Calculated properties

With DFT (PBEsol), we obtain for WMoC [P3m1] a K0 of 313 GPa.